| compound | symmetry | theory | remark | result |
|---|---|---|---|---|
| TiTa2W5 | Pm | EAM (force field) | - | volume of the conventional unit cell (Z = 1) 132.3 Å³; volume per atom 16.54 Å³ |
| rock-salt nickel(II) oxide | - | r2SCAN | not the ground state; doubtful | conventional cell volume 73.78 Å³; number of formula units Z 4 |
| La2ScFeO6 | R-3 | PBEsol | doubtful | unit cell volume (hexagonal axes) 354.3 Å³; number of formula units Z 3; volume per atom 11.81 Å³ |
| ScCrBr6 | P-31c | r2SCAN+rVV10 | - | volume of the unit cell 454.2 Å³; number of formula units Z 2 |
| Ti4Cd3Hg | I4/mmm | r2SCAN | - | unit-cell volume 297.6 Å³; number of formula units Z 2; volume per atom 18.60 Å³ |
| Hg8Br3Cl | Cm | r2SCAN+D3 | - | unit cell volume 665.0 Å³; number of atoms in the cell 24 |
| LiTaF6 | R-3 | PBEsol | - | conventional cell volume (hexagonal axes) 352.8 Å³; number of atoms in the cell 24; volume per atom 14.70 Å³ |
| ZGP | P-4m2 | PBEsol | - | unit cell volume (4 atoms) 78.48 Å³ |
| Mg2Y3Al | P-3m1 | PBEsol | - | unit-cell volume 150.0 Å³; number of formula units Z 1 |
| silver(I) oxide | Fm-3m | PBEsol0 | - | unit cell volume 179.8 Å³; number of formula units Z 4 |
| Ca3FeO4 | Pm-3m | PET-OMat-S (machine-learned potential) | - | unit cell volume 106.4 Å³; number of atoms in the cell 8; volume per atom 13.30 Å³ |
| TeSe2 | C2/m | LDA | - | volume of the conventional unit cell 311.8 Å³; number of atoms in the cell 12 |